First-principles data

1. Ta₃V₅N₁₀ (space group Cmcm): r2SCAN total magnetic moment 0.00 μB per formula unit
2. MoBeZn (space group Imma): PBE magnetic moment per formula unit 0.00 μB
3. TiFePd₂ (space group I4/mmm): WC (remark: doubtful; another spin order may be lower) net moment per formula unit 2.36 μB
4. CuNiVO₄ (space group P4₁22): r²SCAN+U magnetic moment per formula unit 2.00 μB
5. ScSeCl (space group Pmmn): rev-vdW-DF2 magnetic moment per formula unit 0.00 μB
6. Sc₄Co₂IrCu (space group R3̄m): r2SCAN net moment 0.00 μB/formula unit
7. Fe3Si4O12 (space group P-1): r²SCAN+U total magnetization per formula unit 0.00 Bohr magnetons
8. Ga₄SnSb₂Te (space group I4̄2m): HSE06+D3 total spin moment 0.00 μB per formula unit